Compound  Symmetry  Functional  Result
ordered Sr₀.₇₅Ba₀.₂₅S  Cmmm, No. 65  DFT-r2SCAN  unit cell volume 464.4 Å³; number of atoms in the cell 16
Cd3 Mg2 S4 Se1  Imm2, No. 44  DFT-PBEsol  unit cell volume 489.5 Å³; number of atoms in the cell 20
S1 Se3 Y4  Pm3̄m, No. 221  DFT-PBEsol  unit cell volume 179.1 Å³; number of formula units Z 1
Ag3 Bi1 S4  C2/m, No. 12  DFT-r2SCAN  unit cell volume 331.8 Å³; number of formula units Z 2; volume per atom 20.73 Å³